Computed values

## CaZnGa3 (I-4m2)
r²SCAN results
ρ (I ∥ a) at 300 K: 10 μΩ·cm
ρ (I ∥ c) at 300 K: 30 μΩ·cm

## MgVAsO6 (P-31c)
r²SCAN results
modulus of rigidity (G): 72.9 GPa
elastic modulus (E): 187 GPa
Poisson coefficient: 0.28
density ρ: 4.49 g/cm³
B: 135 GPa
universal anisotropic index: 0.58

## Sr4CoMn2O9 (P1)
r2SCAN+U results
elastic constant C44: 62.2 GPa
elastic constant C55: 53.8 GPa
elastic constant C66: 54.7 GPa
elastic constant C14: 0.3 GPa
elastic constant C15: -0.3 GPa
elastic constant C16: -0.1 GPa

## olivine-type beryllium aluminate
r²SCAN results
bulk modulus B: 237 GPa
experimental value: bulk modulus = 242 GPa (olivine, single crystal, 300 K, isothermal, K' fixed at 4, natural sample, high-pressure X-ray diffraction)